DFT results

[hybrid DFT (HSE06)] rhombohedral gallium selenate (No. 148): magnetic moment = 0.00 μB per atom